Simulation summary

Ga1 La5 Se4 (space group I4/m, no. 87) / HSE06 / theoretical band gap: 0.00 eV
Cu1 Pd6 Zn2 (space group Fmmm, no. 69) / r2SCAN / states at the Fermi level per eV per atom of its element (Pd 4d): 0.38 / states at the Fermi level per eV per atom of its element (Cu 3d): 0.21 / states at the Fermi level per eV per atom of its element (Zn 3d): 0.006
Hf3Sn2S8 (space group C2/m) / r2SCAN / field gradient Vzz (Sn): -6.13 ×10²¹ V/m² / field gradient's asymmetry (Sn): 0.52
Cu4 Ni2 Pt1 (space group P-1, no. 2) / PBEsol+DMFT / largest lasting moment of a d shell in the paramagnet: 0.243 μB / largest instantaneous moment of a d shell: 1.004 μB / mass enhancement of the quasiparticles: 1.711
Hf6CoBi2 (space group P-62m) / Eliashberg theory (on r²SCAN's linear response, with PBEsol's spin-orbit correction) / Sommerfeld coefficient γ in r2SCAN, with any correction for spin-orbit coupling: 18.64 mJ/(mol K²) / superconducting temperature by anisotropic Eliashberg theory in r2SCAN, with any correction for spin-orbit coupling: 1.3 K / electron-phonon coupling λ: 0.57 / superconducting temperature by isotropic Eliashberg theory: 1.2 K / London penetration depth without defects in r2SCAN, with any correction for spin-orbit coupling: 77 nm / coherence length without defects: 274.8 nm
Ba1 Pt4 Si4, (100) slab, about 13 Å thick (on the ordered crystal's own axes) / PBEsol / work function: 4.29 eV
Cd1 Ga4 P4 Se1 (space group R3m, no. 160) / PBEsol / volume: 21.4 Å³ per atom
Al2 F2 O4 Sn1 (space group Pnma, no. 62) / r2SCAN / electron effective mass: 0.45 electron masses